Calculated properties

[r2SCAN, harmonic] TlBaMg3V3O12 in C2/c: upper-to-lower edge frequency ratio of the lowest phonon band gap (r2SCAN, 1 if no gap) = 1.09, r2SCAN zero-point vibrational energy = 68.6 meV/atom, vibrational entropy S_vib at 298 K (r2SCAN) = 422 J/(mol K)
[r2SCAN, harmonic] HoRu2B2 in Fddd: upper-to-lower edge frequency ratio of the lowest phonon band gap (r2SCAN, 1 if no gap) = 1.08, r2SCAN zero-point vibrational energy = 57.7 meV/atom, vibrational entropy S_vib at 298 K (r2SCAN) = 127.5 J/(mol K)
[r2SCAN, harmonic] tetragonal lanthanum dicarbide (LaC2): upper-to-lower edge frequency ratio of the lowest phonon band gap (r2SCAN, 1 if no gap) = 2.02, r2SCAN zero-point vibrational energy = 73.6 meV/atom, vibrational entropy S_vib at 298 K (r2SCAN) = 72.0 J/(mol K); vs measured: standard entropy = 17 cal/(mol K) (298 K)
[r2SCAN, harmonic] Mg6SiO8 in Fm-3m: upper-to-lower edge frequency ratio of the lowest phonon band gap (r2SCAN, 1 if no gap) = 1, r2SCAN zero-point vibrational energy = 81.3 meV/atom, vibrational entropy S_vib at 298 K (r2SCAN) = 186 J/(mol K)